Formula  Space group  Theory  Result
rhabdophane-type NdPO<sub>4</sub>  -  r2SCAN meta-GGA  single-axis rms displacement u<sub>rms</sub> (Nd, 298 K) 0.074 Å; single-axis rms displacement u<sub>rms</sub> (P, 298 K) 0.077 Å; single-axis rms displacement u<sub>rms</sub> (O, 298 K) 0.100 Å
Sr2LaF8  Immm  r2SCAN meta-GGA  single-axis rms displacement u<sub>rms</sub> (Sr, 298 K) 0.091 Å; single-axis rms displacement u<sub>rms</sub> (La, 298 K) 0.089 Å; single-axis rms displacement u<sub>rms</sub> (F, 298 K) 0.117 Å
ordered CaSe<sub>0.75</sub>S<sub>0.25</sub>  P2/c, #13  r²SCAN+rVV10  single-axis rms displacement u<sub>rms</sub> (Ca, 298 K) 0.093 Å; single-axis rms displacement u<sub>rms</sub> (Se, 298 K) 0.088 Å; single-axis rms displacement u<sub>rms</sub> (S, 298 K) 0.090 Å
Ag3 O4 P1  R3c, #161  r2SCAN meta-GGA  single-axis rms displacement u<sub>rms</sub> (Ag, 298 K) 0.165 Å; single-axis rms displacement u<sub>rms</sub> (P, 298 K) 0.116 Å; single-axis rms displacement u<sub>rms</sub> (O, 298 K) 0.148 Å